First-principles data

Crystal; Space group; Theory; E_mix (ref. In3AlP2As2 and Ga3AlP2As2, both Cm) [meV atom⁻¹]
In2GaAlP2As2; Cm; DFT (LDA); 21.07